At the rev-vdW-DF2 level, Mo3S4Se2 (space group P3m1) shows a cell volume (Z = 1) of 166.6 Å³. According to r2SCAN, HfZr4C5 (space group I4/m) has a cell volume of 259.2 Å³ and a number of formula units Z of 2. According to r2SCAN, Na3DyTm2S6 (space group C2/m) has a cell volume of 530.9 Å³, a number of atoms in the cell of 24 and a volume per atom of 22.12 Å³. At the TM level, ordered Hf0.5Zr0.5O2 (space group I4_1/a) shows a cell volume of 267.6 Å³, a number of atoms in the cell of 24 and a volume per atom of 11.15 Å³. According to PET-OMAD-S (machine-learned potential), YHg (space group Pm-3m) has a cell volume (Z = 1) of 49.18 Å³. At the r2SCAN level, YZr5 (space group P-62m) shows a cell volume of 148.1 Å³, a number of formula units Z of 1 and a volume per atom of 24.68 Å³. According to PBE, ordered Hf0.5Zr0.5Si2 (space group F222) has a cell volume of 394.1 Å³ and a number of atoms in the cell of 24. At the PBEsol level, BiSb3S6 (space group C2/c) shows a cell volume (Z = 4) of 916.5 Å³. According to r2SCAN+rVV10, CPN3 (space group R-3m) has a cell volume (hexagonal axes) of 1148 Å³, a number of atoms in the cell of 90 and a volume per atom of 12.75 Å³. According to LAK, RbO3Br (space group R3m) has a cell volume (hexagonal axes) of 265.8 Å³ and a number of formula units Z of 3. According to r2SCAN, LiPO3 (space group I-42d) has a cell volume of 455.2 Å³ and a number of atoms in the cell of 40. At the SCAN+rVV10 level, Nb6IrRh (space group Pm-3) shows a cell volume (Z = 1) of 134.1 Å³. According to PBEsol, spinel Sn3N4 has a cell volume (Z = 8) of 739.9 Å³. According to r2SCAN, Zr3Fe2Cu (space group P4/mmm) has a cell volume (Z = 1) of 97.47 Å³ and a volume per atom of 16.25 Å³. At the PBEsol level, B2 ZrRu (space group Pm-3m) shows a cell volume (Z = 1) of 33.75 Å³ and a volume per atom of 16.88 Å³. At the MACE-MPA-0 (machine-learned potential) level, VTaC2 (space group P2/m) shows a cell volume (Z = 3) of 122.5 Å³. According to PBE, NbP (space group I41md) has a cell volume (8 atoms) of 127.8 Å³. According to PBEsol, TiWAlC (space group P-6m2) has a cell volume of 105.5 Å³, a number of atoms in the cell of 8 and a volume per atom of 13.19 Å³. At the PBEsol level, VNbCN (space group P3m1) shows a cell volume of 38.59 Å³ and a number of atoms in the cell of 4. According to MACE-MPA-0 (machine-learned potential), YZrIr2Al (space group I-4m2) has a cell volume of 198.9 Å³, a number of formula units Z of 2 and a volume per atom of 19.89 Å³. According to r2SCAN+U, RaLaCo2O5 (space group C2/m) has a cell volume (36 atoms) of 505.8 Å³. At the PBE level, Ba2MnIr4Ge4 (space group Cmcm) shows a cell volume (Z = 4) of 925.3 Å³. At the r2SCAN+rVV10 level, Sn2Se3 (space group C2/m) shows a cell volume (Z = 4) of 535.2 Å³. At the r2SCAN level, GaBNP (space group P3m1) shows a cell volume of 47.21 Å³, a number of atoms in the cell of 4 and a volume per atom of 11.80 Å³. According to PET-MAD-S 1.6 (machine-learned potential), Zr6WPt (space group I4/mmm) has a cell volume of 336.5 Å³ and a number of atoms in the cell of 16. At the PBEsol level, Ba2NbPbO6 (space group P4/mmm) shows a cell volume of 151.5 Å³ and a number of formula units Z of 1. According to r2SCAN, Ag8In3Au (space group R3m) has a cell volume (hexagonal axes, Z = 3) of 711.1 Å³. According to PET-OMat-S (machine-learned potential), MgAg2Sc (space group Fm-3m) has a cell volume of 309.0 Å³, a number of formula units Z of 4 and a volume per atom of 19.31 Å³. According to HSE06, tetragonal SrSnO3 (space group I4/mcm) has a cell volume (20 atoms) of 263.6 Å³ and a volume per atom of 13.18 Å³. At the MACE-MPA-0+D3(BJ) (machine-learned potential) level, AgIn4AlSe8 (space group P-42m) shows a cell volume of 386.2 Å³ and a number of formula units Z of 1. According to r2SCAN, KNa2VO4 (space group I-42m) has a cell volume (16 atoms) of 238.7 Å³. At the r2SCAN+U level, CaMn4O8 (space group Pmmn) shows a cell volume of 328.1 Å³ and a number of atoms in the cell of 26.